DFT results

SevenNet-0 (machine-learned potential) gives ordered In0.25Ga0.75N (P-43m, no. 215) a mean atomic volume of 12.8 Å^3/atom.
r²SCAN+D3(BJ) predicts that C18H4Cl4As4S4 (P-1) (at 2 GPa) has a mean atomic volume of 14.2 Å^3/atom.